Calculated properties

Formula; Space group; Case; Functional; Cation-site H₂O adsorption energy [eV]; Cation-site NH₃ adsorption energy [eV]; ΔΔE_ads(H₂O − NH₃) at a metal/metalloid ion site [eV]
Li₂GaRhTi₂O₈; P2₁2₁2₁; (0 1 0) surface, on: cation; r2SCAN+U; -1.15; -1.62; 0.47